According to r2SCAN, CaRu2AsP [I4mm] has a bulk elastic modulus of 104 GPa. At the r2SCAN level, TiNb2C3 [Immm] shows a bulk elastic modulus of 297 GPa. According to r2SCAN, orthorhombic zinc germanium dinitride has a bulk elastic modulus of 186 GPa. At the r²SCAN+rVV10 level, (CH6N3)(BF4) [R3m] shows a bulk elastic modulus of 22 GPa. At the r2SCAN level, Li3GeSb3Te7 [P3m1] shows a bulk elastic modulus of 26 GPa. According to r2SCAN, YVB4 [Pbam] has a bulk elastic modulus of 214 GPa. At the r2SCAN level, Pd3Pt2Sb [Cmmm] shows a bulk elastic modulus of 195 GPa. According to r2SCAN, Pd2AgAs [Cmcm] has a bulk elastic modulus of 124 GPa. According to PBEsol, Ti2IrRh3Sn2 [C222] has a bulk elastic modulus of 215 GPa. According to r²SCAN+rVV10, La4SeS5 [Immm] has a bulk elastic modulus of 66 GPa. According to HISS, Sc2Al3Ge [R-3m] has a bulk elastic modulus of 99 GPa. At the r2SCAN level, VPd6Ag [P4/mmm] shows a bulk elastic modulus of 171 GPa.